DFT results

TiTaRu2 (P4/mmm) by MACE-MPA-0 (machine-learned potential) → average volume per atom 15 Å³ per atom
hexagonal LaPd₆B₃ (P-6m2) by a learned potential, which relaxed it where DFT didn't → volume after relaxation with a machine-learning potential only 15.50 Å³ per atom, formation energy E_f from a purely MLIP-based relaxation -0.359 eV per atom, energy above the convex hull after relaxation with a machine-learned potential alone 159 meV per atom